Computed values

FePS (P21/c), interstitial H | r²SCAN with HSE06 band edges | (+/0) charge transition level above the VBM: 1.09 eV | (+/0) charge transition level below the CBM: 0.10 eV